Calculated properties

crystal & space group & case & method & remark & result \\
\hline
CaZnUO5 & I4/mmm & - & DFT-r2SCAN & - & volume 15 Å³ per atom \\
Sn₂CuO₃ & P4mm, no. 99 & ε_[110] = +1.5%, uniaxial & rev-vdW-DF2 & - & volume 16 Å³ per atom \\
Pd₇NiB₄ & Cm, no. 8 & ε_[001] = -2.4%, uniaxial & DFT-HSE06 & - & density of states within about 0.4 eV of the Fermi level 0.210 states/eV per atom \\
Hf3Si2 on c-BN(110) & - & - & DFT-r2SCAN & - & interface energy 3.66 J/m² \\
Ga₃RuV₁₂ & Pmmm, no. 47 & - & DFT-r2SCAN & - & mean Bader basin volume (V) 11.9 Å³; mean Bader basin volume (Ru) 20.4 Å³; mean Bader basin volume (Ga) 17.1 Å³ \\
SnZr₂S₂Se₄ & P3m1, no. 156 & - & r2SCAN+D3(BJ) & - & lowest optical phonon at the zone centre (negative if imaginary) 21.29 cm⁻¹ \\
Li₂Ag₄CaSr₅ & C2/m, no. 12 & - & DFT-PBEsol & - & bulk modulus 26 GPa \\
Ta₂ZrC₂ & P-3m1, no. 164 & - & DFT-r2SCAN & - & formation energy -0.7 eV per atom \\
Y2O2BrI & P4mm & - & HSE06+D3 & - & calculated smallest direct gap 4.835 eV \\
BaNiTe2O8 & R-3 & spins 120° spiral & DFT-HSE06 & - & magnetic moment 0.0 μB per atom \\
VCsF₄ & P2/c, no. 13 & (10-1) surface, Cs₂F₂ termination above 3 F, from the bulk band edges & r2SCAN+U & - & surface ionization energy 3.8 eV \\
CuBiO₂ & C2/m, no. 12 & - & r2SCAN+SOC & The undoped crystal's own electrons and holes change the coefficient by 10 μV/K or more up to 10¹⁹ per cm³ at 900 K, and the second set's often at heavier doping and lower temperature too. Those values, of which some even have their sign reversed, hang on the gap, and on giving electrons and holes the same relaxation time. r2SCAN usually makes a gap too narrow. HSE06 gives these bands a gap of 1.86 eV & undoped conductivity over relaxation time (600 K) 0.0010 ×10¹⁸ per Ω m s; undoped conductivity over relaxation time (900 K) 0.041 ×10¹⁸ per Ω m s \\